Computed values

| Crystal | Symmetry | Case | Method | Adsorption energy of H by HSE06+D4 [eV] | Adsorption energy of OH by HSE06+D4 [eV] | Adsorption energy of H less that of OH by HSE06+D4 [eV] |
|---|---|---|---|---|---|---|
| rhombohedral ordered Hf₀.₂Zr₀.₈C | No. 166 | (101̄10) slab | the study of adsorption in HSE06+D4 (starting from r2SCAN's structures) | -0.81 | -0.006 | -0.81 |